compound	symmetry	method	result
intermetallic IrIn6Bi2	Amm2, #38	r²SCAN+rVV10	colour CIELAB (L*) 86; colour CIELAB (a*) 0.00; colour CIELAB (b*) 1; colour CIELAB (C*) 1
C28H32NiP2S2	P-1	r²SCAN+rVV10	mean Bader charge (Ni) 0.39 e; mean Bader charge (C) -0.19 e; mean Bader charge (P) 1.86 e; mean Bader charge (H) 0.05 e; mean Bader charge (S) -0.30 e